Simulation summary

Ga2CoRh3 [P-3m1] by PET-OMat-S (machine-learned potential) -> cell volume (6 atoms) 81.75 Å³
K2NiF6 [Fm-3m] by PBEsol -> volume of the conventional unit cell (36 atoms) 524.8 Å³
body-centered cubic palladium by vdW-DF2 -> volume of the conventional unit cell 34.54 Å³, number of atoms in the cell 2, volume per atom 17.27 Å³
SnGe9 [R3m] by PBEsol -> volume of the unit cell (hexagonal axes) 720.3 Å³, number of formula units Z 3
cubic TaBiBa2O6 by PBEsol -> unit cell volume 633.6 Å³, number of formula units Z 4
Ba3CaO4 [Cmmm] by rigid-ion Morse (force field) -> unit cell volume 301.3 Å³, number of formula units Z 2, volume per atom 18.83 Å³
InCuPd [I4mm] by r²SCAN -> unit cell volume (Z = 2) 93.72 Å³, volume per atom 15.62 Å³
RbPN2 [Fd-3m] by LDA -> cell volume V (Z = 8) 408.8 Å³
RhLaGe3 [I4mm] by r²SCAN -> volume of the conventional unit cell 198.5 Å³, number of atoms in the cell 10
ordered CdS0.2Te0.4Se0.4 [Cm] by PET-MAD-S 1.6 (machine-learned potential) -> unit cell volume 492.3 Å³, number of atoms in the cell 20
Ti6Ni2N [C2/m] by PET-OMat-S (machine-learned potential) -> volume of the conventional unit cell 254.3 Å³, number of formula units Z 2, volume per atom 14.13 Å³
K3Fe2(PO4)3 [C2/c] by r2SCAN+U -> cell volume 2274 Å³, number of atoms in the cell 160
ScAlO3 [R3c] by PBE -> unit cell volume (hexagonal axes) 301.7 Å³, number of formula units Z 6
W11Ta5 [Pm] by PBEsol -> volume of the conventional unit cell (Z = 1) 258.7 Å³
Fe2TcGa [Fm-3m] by r²SCAN -> unit-cell volume (Z = 4) 208.2 Å³
WSeTe [Pnnm] by rev-vdW-DF2 -> unit cell volume 277.2 Å³, number of atoms in the cell 12
Sn7Si9 [R3m] by PBEsol -> cell volume V (hexagonal axes) 1236 Å³, number of formula units Z 3
IrSbTe [P2_13] by LDA -> volume of the unit cell (12 atoms) 260.9 Å³
NbTaN [P2_1/m] by PET-OMAD-S (machine-learned potential) -> unit cell volume 79.41 Å³, number of formula units Z 2, volume per atom 13.24 Å³
Al2GaAs3 [P31m] by PET-MAD-S 1.6 (machine-learned potential) -> unit cell volume (Z = 2) 275.0 Å³
delafossite CuInO2 [R-3m] by PBE -> unit cell volume (hexagonal axes, Z = 3) 171.3 Å³
Sr8Pa3IrF44 [P1] by r²SCAN -> cell volume 876.4 Å³, number of atoms in the cell 56, volume per atom 15.65 Å³
C12H11Cl2MnN5O [Cc] by r2SCAN+rVV10 -> cell volume (128 atoms) 1382 Å³
AlIn3N4 [Cm] by r²SCAN -> cell volume V 226.7 Å³, number of formula units Z 2, volume per atom 14.17 Å³
TiHfAsP [P-6m2] by MACE-MPA-0 (machine-learned potential) -> cell volume V 141.6 Å³, number of formula units Z 2, volume per atom 17.70 Å³
gaspéite (nickel carbonate) by PBEsol (remark: not the ground state) -> unit cell volume (hexagonal axes) 261.6 Å³, number of formula units Z 6
EuH2B2O5 [Cm] by r²SCAN -> volume of the unit cell (20 atoms) 200.0 Å³
ordered BeZn1.5Cd0.5SeTe2 [C2] by PET-OMat-S (machine-learned potential) -> cell volume 627.5 Å³, number of atoms in the cell 24
VRu3 [P63/mmc] by r²SCAN -> cell volume V (8 atoms) 107.9 Å³
CuTiF6 [P-1] by r2SCAN+U -> cell volume (8 atoms) 101.3 Å³
Ba3Mn2FeO9 [P3m1] by MACE-MPA-0 (machine-learned potential) (remark: doubtful) -> volume of the unit cell (15 atoms) 195.2 Å³
GaCdON [Pca2_1] by HSE06 -> unit-cell volume (16 atoms) 214.7 Å³